- YCu8Ga4 (I4/mmm): DFT-r2SCAN volume of the unit cell 359.3 Å³, number of atoms in the cell 26
- orthorhombic Ca2 Sb2 Zn1 (Ibam): DFT-PBE volume of the conventional unit cell 574.6 Å³, number of atoms in the cell 20
- tetragonal ordered Ge0.25Si0.75C (P-4m2): PET-OMat-S (machine-learned potential) volume of the unit cell 87.04 Å³, number of atoms in the cell 8
- monoclinic Al7 Mo1 (P2/m): EAM (force field) conventional cell volume 133.7 Å³, number of atoms in the cell 8
- rhombohedral In2 Pt3 Te2 (R-3m): DFT-PBEsol unit cell volume (hexagonal axes) 437.6 Å³, number of atoms in the cell 21
- tetragonal Cu1 Li1 O4 Sr2 (P4/mmm): optB88-vdW unit cell volume (Z = 1) 107.5 Å³
- γ-CsPbI3 (Pnma): DFT-HSE06 conventional cell volume (Z = 4) 950.0 Å³
- orthorhombic Ba1 Mg2 S3 (Immm): PET-OMat-S (machine-learned potential) conventional cell volume (12 atoms) 282.5 Å³
- Ir3PtNiSi5 (P4mm): DFT-PBE unit cell volume (10 atoms) 132.6 Å³
- rhombohedral Bi2 Se2 Te1 (R3m): HSE06+D3 conventional cell volume (hexagonal axes) 461.0 Å³, number of formula units Z 3
- orthorhombic ordered Ga0.5Al0.5As0.5Sb0.5 (Pmm2): r2SCAN-L volume of the conventional unit cell 103.8 Å³, number of atoms in the cell 4, volume per atom 25.95 Å³
- Hg2TiSe2S2 (Fmm2): DFT-HSE06 cell volume V 776.3 Å³, number of formula units Z 4, volume per atom 27.72 Å³
- trigonal Mo1 Nb1 Se4 (P-3m1): r2SCAN+D3(BJ) unit cell volume (12 atoms) 255.2 Å³
- BaZnB2O5 (C2): DFT-r2SCAN cell volume V 236.9 Å³, number of atoms in the cell 18, volume per atom 13.16 Å³
- rhombohedral S2 Zr1 (R-3m): r2SCAN+D3(BJ) unit cell volume (hexagonal axes) 619.0 Å³, number of atoms in the cell 27
- orthorhombic Br1 Cd2 P1 S1 Se1 Zn2 (P2221): DFT-r2SCAN cell volume V 400.0 Å³, number of formula units Z 2